DFT results

* TiRhAs (F-43m): DFT (PBEsol) unit cell volume 197.6 Å³, number of formula units Z 4